DFT results

LAK run on ZrAuGe2 in P4/mmm (remark: doubtful) finished: mean carrier speed at the Fermi energy = 6.442 10⁵ m/s
PBEsol run on BiLa in P4/mmm, no. 123, on the lattice of LaSb (remark: doubtful) finished: mean carrier speed at the Fermi energy = 3.980 10⁵ m/s
PBEsol run on L12 Ti3Al in Pm-3m (remark: doubtful) finished: mean carrier speed at the Fermi energy = 1.761 10⁵ m/s
LDA run on BaN2Zr in R-3m, no. 166, +1.6% biaxial strain in the (10-10) plane, other dimensions held finished: mean carrier speed at the Fermi energy = 3.036 10⁵ m/s
r2SCAN run on ordered Mg0.5Zn0.5Au in P4/mmm, no. 123 (remark: doubtful) finished: mean carrier speed at the Fermi energy = 13.58 10⁵ m/s
LDA run on B2 IrTi (remark: doubtful) finished: mean carrier speed at the Fermi energy = 2.910 10⁵ m/s